formula, symmetry, functional, remark, result
NiPt2W, I4/mmm, DFT-PBEsol, -, frequency of the lowest Γ-point optical mode (negative values denote imaginary frequencies) 119.3 cm^-1
Al3As5GaIn, R3m, PET-MAD-S 1.6 (machine-learned potential), without LO-TO splitting, maximum zone-center phonon frequency (no LO-TO splitting) 384 cm^-1